Simulation summary

We ran GGA-PBEsol on tetragonal Ra2SeF2 (I4/mmm) and found that its static dielectric constant is 12.9.
We ran r2SCAN+SOC on Ti2CrIr2PdAl2 (P-4m2) and found that its orbital moments (spins along a, Pd) is 0.010 μB.
When trigonal In3SBr7 (P3m1) is calculated with r2SCAN+rVV10, the electron effective mass is 0.32 m_e.
We ran r2SCAN+U on In2PuO6 (P42/mnm) and found that its nearest neighbours (Pu–O) is 2.07 Å and its nearest neighbours (In–O) is 2.15 Å.
We ran r2SCAN meta-GGA on Na2Er2B2TeO10 (P21/c) and found that its electronic permittivity is 3.18, its ionic permittivity is 6.31, its refractive index is 1.78, its birefringence is 0.028, its reflectance below the gap is 0.079 and its electronic polarisability is 20.2 Å³ per formula unit.
We ran r2SCAN+rVV10 on rhombohedral Ge4Sb2S7 (R-3m) and found that its electron effective mass is 0.24 m_e.
When an aluminum dopant on a tin site in wurtz-stannite copper cadmium tin sulphide is calculated with r2SCAN with HSE06 band edges, the transition level above valence band (0/-1) is 0.07 eV and the transition level below conduction band (0/-1) is 1.06 eV.
We ran r2SCAN meta-GGA on a Ca/BP(001) stack and found that its interface energy is -1.41 J/m².
We ran r2SCAN meta-GGA on CsCu3SeS2 (P42/mmc) and found that its bulk modulus is 66 GPa.
When orthorhombic InAl2P2Bi (Imm2) is calculated with PET-OMAD-S (machine-learned potential), the formation energy is -0.21 eV/atom.
When orthorhombic NiW5Nb6 (Immm) is calculated with vdW-DF-cx, the density of states within about 0.4 eV of the Fermi level is 0.747 states/eV per atom.
When rhombohedral K3B12H12I (R-3m) is calculated with r2SCAN meta-GGA, the nearest neighbours (B–H) is 1.20 Å, the nearest neighbours (K–H) is 2.94 Å and the nearest neighbours (H–I) is 3.32 Å.
We ran r2SCAN+rVV10 shifted to the HSE06 gap on tetragonal ordered PuOBr0.5Cl0.5 (P4mm) and found that its refractive index at long wavelengths is 2.13, its electronic permittivity is 4.55, its refractive index at 589 nm is 2.22, its birefringence at long wavelengths is 0.065, its birefringence at 589 nm is 0.106 and its onset of direct absorption at 1 per μm is 2.66 eV.
We ran r2SCAN meta-GGA on tetragonal ordered CaRuSn0.5Si0.5 (P4mm) (remark: metallic, and in good metals electrons carry most of the heat) and found that its bulk over shear modulus is 1.60, its longitudinal sound speed is 4.64 km/s, its transverse sound speed is 2.71 km/s, its mean sound speed is 3.01 km/s, its Debye temperature is 320 K and its minimum lattice thermal conductivity is 0.71 W/(m K).
We ran r2SCAN+rVV10 with HSE06 band edges on P63/mmc Zr(10-10) on I4/mmm Ba4As2O(001) (remark: this method failed a lab check: a barrier's change between two metals on one substrate) and found that its electron barrier is 0.01 eV and its hole barrier is 1.13 eV.
We ran r2SCAN meta-GGA on triclinic Nb2BaF12 (P1) and found that its elastic constant (C11) is 25.6 GPa, its elastic constant (C12) is 14.8 GPa, its elastic constant (C13) is 13.4 GPa, its elastic constant (C22) is 26.0 GPa, its elastic constant (C23) is 17.2 GPa and its elastic constant (C33) is 48.7 GPa.
We ran HSE06 hybrid DFT on monoclinic CdN4H8Cl2 (C2/m) and found that its calculated band gap is 5.81 eV.
We ran r2SCAN+U+rVV10 on monoclinic V3KSi6O17 (C2/m) and found that its magnetic moment is 0.00 μB/atom.
We ran r2SCAN meta-GGA on the (101) surface of orthorhombic La3BO3N2 (Pnma) (LaN-terminated, with O beneath) and found that its tensile surface stress averaged over directions is 1.5 N/m.
When rhombohedral Al3PtHf2 (R-3m) is calculated with r2SCAN meta-GGA, the elastic constant (C11) is 279 GPa, the elastic constant (C12) is 80.3 GPa, the elastic constant (C13) is 93.1 GPa, the elastic constant (C33) is 300 GPa, the elastic constant (C44) is 104 GPa and the elastic constant (C14) is 0.8 GPa.
When orthorhombic Sn2Pd3P (Cmc21) is calculated with r2SCAN meta-GGA, the permittivity at 633 nm (ε1) is -4.2 and the permittivity at 633 nm (ε2) is 23.
When cubic ferrous orthotitanate (Fe2TiO4) (Fd-3m) is calculated with WC, the density of states within about 0.4 eV of the Fermi level is 0.488 states/eV per atom, the spin polarisation near the Fermi level is -99.73 % and the largest spin moment on one atom is 3.478 μB. Experimentally, Fe2TiO4 (phase not stated) has an ordered moment of 4.2 μB (for Fe, 4.2 K).
When trigonal TiULaO6 (P-31c) is calculated with r2SCAN+U, the other spins edge below the valence band top is 1.20 eV and the other spins edge above the conduction band bottom is 0.18 eV.
We ran r2SCAN meta-GGA on Sc6P5Se (C2/m) and found that its permittivity at 633 nm (ε1) is 10 and its permittivity at 633 nm (ε2) is 10.
We ran r2SCAN+U+rVV10 on monoclinic CoAgKBr5 (C2/c) and found that its largest spin moment within a sphere is 2.59 μB and its best other order less best altermagnet is -2.0 meV per magnetic atom.
When monoclinic VZr5C6 (C2/m) (biaxial ε∥ = -0.75%, (001) plane) is calculated with r2SCAN meta-GGA, the longest distance from Zr to its first shell of neighbours is 2.385 Å and the strain normal to the (001) plane is 0.389 %.
When P-43m Cu3TaSe4(110) on P-421m AgYTe2(100) is calculated with r2SCAN+rVV10, the shortest distance across is 2.50 Å.
We ran r2SCAN+SOC on HgCd4Te5 (R3m) (remark: The undoped crystal's own electrons and holes change the coefficient by 10 μV/K or more up to 10¹⁸ per cm³ at 600 K and up to 10¹⁹ at 900 K, and the second set's often at heavier doping and lower temperature too. Those values, of which some even have their sign reversed, hang on the gap, and on giving electrons and holes the same relaxation time. r2SCAN usually makes a gap too narrow. HSE06 gives these bands a gap of 0.75 eV) and found that its undoped Seebeck coefficient with scattering by density of states (300 K) is -666 μV/K, its undoped Seebeck coefficient with scattering by density of states (600 K) is -328 μV/K and its undoped Seebeck coefficient with scattering by density of states (900 K) is -217 μV/K.
When the CuZn(110)/VN(001) interface is calculated with r2SCAN+rVV10, the work of separation is 1.55 J/m², the work of adhesion (at most twice the metal's surface energy) is 1.55 J/m², the contact angle is 92 degrees and the spacing is 2.24 Å.
When cubic Pd4InCa3 (Im-3m) is calculated with r2SCAN meta-GGA, the density of states within about 0.4 eV of the Fermi level is 0.366 states/eV per atom, the highest zone-centre vibration of the computed cell is 236.4 cm⁻¹ and the energy of mixing from CaPd and InPd in the Pm-3m structure is -34.72 meV/atom.
We ran WC on rhombohedral AlInS3 (R3c) and found that its hole mass (harmonic mean over directions) is 0.656 m_e.
We ran r2SCAN+U on Na2Ni7O14 (P-1) and found that its volume is 11.6 Å³/atom.